DFT results

| Compound | Space group | System | Functional | Remark | Result |
|---|---|---|---|---|---|
| LiSmS$_2$ | I4$_1$/amd | - | r²SCAN | - | formation energy -2.07 eV/atom |
| Nb5Si3 | P63/mcm | - | r²SCAN | - | permittivity at 633 nm (ε1) 4.5; permittivity at 633 nm (ε2) 28 |
| Rh$_2$Zr$_2$O$_7$ | Fd$\bar{3}$m | - | r²SCAN | - | energy above hull 79 meV/atom; cohesive energy 6.20 eV/atom; density 6.91 g/cm³ |
| SrSbO$_2$Br | Cmcm | - | r²SCAN | - | electrons per atom (filled shells, Sb 5s) 1.5; band centre from the valence band top (filled shells, Sb 5s) -6.44 eV; electrons per atom (filled shells, Sb 5p) 1.6; band centre from the valence band top (filled shells, Sb 5p) -3.66 eV; electrons per atom (filled shells, O 2p) 5.1; band centre from the valence band top (filled shells, O 2p) -3.18 eV |
| NaBiPo2 | R-3m | - | r2SCAN+rVV10 shifted to the HSE06 gap | - | refractive index at long wavelengths 4.22; electronic permittivity 17.8; refractive index at 589 nm 5.49; birefringence at long wavelengths 0.530; birefringence at 589 nm 0.628; onset of direct absorption at 1 per μm 1.04 eV |
| MgCd3O4 | P-43m | O vacancy | DD-RSH-CAM | further charges may be stable | transition level above valence band (+2/0) 2.13 eV; transition level below conduction band (+2/0) 0.64 eV |
| CaNiTa2N4 | Cmcm | - | r²SCAN | - | plasma frequency 1.52 eV; rms Fermi velocity 1.97 ×10⁵ m/s; resistivity times mean free path 48.0 ×10⁻¹⁶ Ω m²; lowest plasma frequency 0.99 eV; highest plasma frequency 1.79 eV; resistivity times mean free path along best axis 33.1 ×10⁻¹⁶ Ω m² |
| AgBTe2 | C2/m | - | r²SCAN | - | lowest optical phonon at the zone centre (negative if imaginary) 51.35 cm⁻¹ |